According to r2SCAN, CaRh2In2 [P4/mbm] has a reflectance at 450 nm of 45 %, a reflectance at 550 nm of 47 %, a reflectance at 633 nm of 56 % and a reflectance at 650 nm of 55 %.
At the r2SCAN level, SnTiCl6 [Fm-3m] shows a directionally averaged hole effective mass (harmonic mean) of 0.333 m_e and a 50th-percentile optical transition energy of 3.617 eV.